Calculated properties

Ba6SeTe5 (space group C2/m, no. 12); r2SCAN+rVV10; Ba phonon band center 82 cm^-1; Te phonon band center 84 cm^-1; Se phonon band center 98 cm^-1
CuMg2O8V2 (space group P21/c, no. 14); r2SCAN meta-GGA; Cu phonon band center 203 cm^-1; Mg phonon band center 304 cm^-1; V phonon band center 409 cm^-1; O phonon band center 454 cm^-1
Ba4Cl6O (space group P63mc, no. 186); r2SCAN+rVV10; Ba phonon band center 92 cm^-1; O phonon band center 322 cm^-1; Cl phonon band center 139 cm^-1
CdCl6Rb4 (space group R-3c, no. 167); r2SCAN+rVV10; Rb phonon band center 75 cm^-1; Cd phonon band center 102 cm^-1; Cl phonon band center 139 cm^-1
CrSO4·3H2O (space group Cc, no. 9); r2SCAN+U; Cr phonon band center 217 cm^-1; H phonon band center 1686 cm^-1; S phonon band center 676 cm^-1; O phonon band center 465 cm^-1
Ag3S2Se2Ta (space group Cmm2, no. 35); r2SCAN+rVV10; Ag phonon band center 86 cm^-1; Ta phonon band center 150 cm^-1; Se phonon band center 157 cm^-1; S phonon band center 271 cm^-1
GaLa2N3 (space group C2/c, no. 15); r2SCAN meta-GGA; La phonon band center 126 cm^-1; Ga phonon band center 234 cm^-1; N phonon band center 405 cm^-1
Sr5As4 (space group Cmce); r2SCAN+rVV10; Sr phonon band center 110 cm^-1; As phonon band center 127 cm^-1
SbAsSe3 (space group Pnma); r2SCAN+rVV10; Sb phonon band center 98 cm^-1; As phonon band center 124 cm^-1; Se phonon band center 127 cm^-1
Ti3TaC4 (space group Pm-3m); r2SCAN meta-GGA; Ti phonon band center 292 cm^-1; Ta phonon band center 162 cm^-1; C phonon band center 598 cm^-1
BaCa2H14Ti2 (space group I4/mmm, no. 139); r2SCAN meta-GGA; Ba phonon band center 88 cm^-1; Ca phonon band center 184 cm^-1; Ti phonon band center 300 cm^-1; H phonon band center 1029 cm^-1
BiMoO8PRb2 (space group Ibca, no. 73); r2SCAN meta-GGA; Rb phonon band center 77 cm^-1; Bi phonon band center 98 cm^-1; Mo phonon band center 284 cm^-1; P phonon band center 627 cm^-1; O phonon band center 437 cm^-1
LaRhIrO6 (space group P-31c); r2SCAN meta-GGA; La phonon band center 107 cm^-1; Rh phonon band center 250 cm^-1; Ir phonon band center 193 cm^-1; O phonon band center 432 cm^-1
As4Ba2In2Sr (space group C2/m, no. 12); r2SCAN+rVV10; Ba phonon band center 76 cm^-1; Sr phonon band center 116 cm^-1; In phonon band center 115 cm^-1; As phonon band center 134 cm^-1
O8P2SnTi (space group P21/m, no. 11); r2SCAN meta-GGA; Ti phonon band center 329 cm^-1; Sn phonon band center 116 cm^-1; P phonon band center 628 cm^-1; O phonon band center 505 cm^-1
Al2Ge2Y (space group P-3m1, no. 164); r2SCAN meta-GGA; Y phonon band center 126 cm^-1; Al phonon band center 250 cm^-1; Ge phonon band center 166 cm^-1
Gd(NO3)(OH)2 (space group P21); r2SCAN+rVV10; Gd phonon band center 135 cm^-1; N phonon band center 947 cm^-1; H phonon band center 1646 cm^-1; O phonon band center 463 cm^-1
Br2Cl4Tl2V (space group C2/m, no. 12); r2SCAN+U+rVV10; Tl phonon band center 35 cm^-1; V phonon band center 232 cm^-1; Br phonon band center 104 cm^-1; Cl phonon band center 165 cm^-1
antiperovskite AlCSc3 (space group Pm-3m, no. 221); r2SCAN meta-GGA; Sc phonon band center 218 cm^-1; Al phonon band center 217 cm^-1; C phonon band center 504 cm^-1
defect chalcopyrite Ga2HgS4; r2SCAN meta-GGA; Hg phonon band center 59 cm^-1; Ga phonon band center 181 cm^-1; S phonon band center 259 cm^-1
sigma-AlTa2 (space group P42/mnm, no. 136); r2SCAN meta-GGA; Ta phonon band center 131 cm^-1; Al phonon band center 309 cm^-1
AmBrO (space group P4/nmm, no. 129); r2SCAN+rVV10; Am phonon band center 98 cm^-1; O phonon band center 371 cm^-1; Br phonon band center 104 cm^-1
Ca2MgO6Sb (space group P21/c, no. 14); r2SCAN meta-GGA; first moment of the normalized phonon density of states 317 cm^-1; Debye temperature ΘD based on the mean phonon frequency ⟨ω⟩ 609 K; largest frequency gap in the phonon band structure 81 cm^-1; E_ZPE 59.0 meV/atom; specific heat capacity at constant volume cV (T = 298 K) 0.624 J g⁻¹ K⁻¹
GeKLaS4 (space group P21, no. 4); r2SCAN+rVV10; K phonon band center 98 cm^-1; La phonon band center 105 cm^-1; Ge phonon band center 215 cm^-1; S phonon band center 227 cm^-1
Ag2HfS3 (space group Cmce, no. 64); r2SCAN meta-GGA; Ag phonon band center 71 cm^-1; Hf phonon band center 100 cm^-1; S phonon band center 241 cm^-1
MgS4Ta2 (space group Imm2, no. 44); r2SCAN meta-GGA; Mg phonon band center 211 cm^-1; Ta phonon band center 156 cm^-1; S phonon band center 306 cm^-1
SV (space group P63/mmc, no. 194); r2SCAN meta-GGA; V phonon band center 202 cm^-1; S phonon band center 285 cm^-1
MnO8Re2 (space group C2/m, no. 12); r2SCAN+U+rVV10; Mn phonon band center 191 cm^-1; Re phonon band center 199 cm^-1; O phonon band center 462 cm^-1
C7H3N2NaO6 (space group P3121, no. 152); r2SCAN+rVV10; Na phonon band center 200 cm^-1; C phonon band center 891 cm^-1; O phonon band center 478 cm^-1; N phonon band center 910 cm^-1; H phonon band center 1651 cm^-1
Li2C2N8·2H2O (space group P-1, no. 2); r2SCAN+rVV10; Li phonon band center 419 cm^-1; C phonon band center 961 cm^-1; O phonon band center 400 cm^-1; N phonon band center 723 cm^-1; H phonon band center 1691 cm^-1
AlBaGe (space group P-6m2, no. 187); r2SCAN meta-GGA; Ba phonon band center 82 cm^-1; Al phonon band center 221 cm^-1; Ge phonon band center 133 cm^-1
B2O4Zn (space group C2/c, no. 15); r2SCAN meta-GGA; Zn phonon band center 168 cm^-1; B phonon band center 842 cm^-1; O phonon band center 586 cm^-1